1. Cs₂O₆Zn₅ (F222): r2SCAN+rVV10 total magnetic moment 0.00 μB/formula unit
2. ClF₂Mo (P4₂/mnm): r2SCAN+U net moment 0.00 μB/formula unit
3. AuBaGaSr (F4̄3m): r2SCAN+rVV10 total spin moment 0.00 μB per formula unit
4. O₆ScTi₂Y (P3m1): GGA-PBEsol (remark: another spin order may be lower) net moment 1.92 μB/formula unit